Calculated properties

Within GGA-PBEsol, cattierite (CoS₂) is found to have a net magnetic moment of 0.84 μB per formula unit. hexagonal Zr₅Sb₄ (space group #193) was studied in GGA-PBEsol, where its net magnetic moment equals 0.00 μB per formula unit. monoclinic Cu₁₆MgCd₇Si₈S₃₂ (space group #8) was studied in HSE, where its net magnetic moment equals 0.00 μB per formula unit. orthorhombic MnNiAs₂ (space group #31) was studied in r²SCAN, where its net magnetic moment equals 0.00 μB per formula unit. trigonal Mg₃TeSe₂ (space group #164) was studied in r²SCAN, where its net magnetic moment equals 0.00 μB per formula unit. Within r²SCAN, monoclinic BaBeS₂ (space group #15) is found to have a net magnetic moment of 0.00 μB per formula unit. trigonal HgCrTeO₆ (space group #149) was studied in r²SCAN, where its net magnetic moment equals 2.00 μB per formula unit. monoclinic Li₂AgReCl₈ (space group #10) was studied in r²SCAN+rVV10, where its net magnetic moment equals 0.00 μB per formula unit. BaZnSi (space group P63/mmc) was studied in r²SCAN, where its net magnetic moment equals 0.00 μB per formula unit. tetragonal Sr₂ZrRuO₆ (space group #87) was studied in GGA-PBE (remark: another spin order may be lower), where its net magnetic moment equals 2.00 μB per formula unit. trigonal Ti₂Mo₂CN₃ (space group #156) was studied in GGA-PBEsol (remark: doubtful; another spin order may be lower), where its net magnetic moment equals 0.71 μB per formula unit. hexagonal Zr₃CoNi₂Zn₃ (space group #189) was studied in BEEF-vdW, where its net magnetic moment equals 0.43 μB per formula unit. Within r²SCAN+rVV10, monoclinic V₃WSb₄O₂₀ (space group #3) is found to have a net magnetic moment of 0.00 μB per formula unit. Within r²SCAN, trigonal Ba₈Mn₂O₉ (space group #164) is found to have a net magnetic moment of 0.00 μB per formula unit. hexagonal CoRuAs (space group #189) was studied in r²SCAN, where its net magnetic moment equals 1.75 μB per formula unit. Within GGA-PBEsol, SrFeRuO6 (space group P312) (remark: doubtful) is found to have a net magnetic moment of 0.04 μB per formula unit.